First-principles data

Sr3Al2O6 [P1, triclinic], (0 1 1) surface by DFT (r2SCAN) -> γ_surf 1.02 J/m^2
Ag3S2 [Fdd2, orthorhombic] by DFT (r2SCAN) -> enthalpy of formation -0.05 eV per atom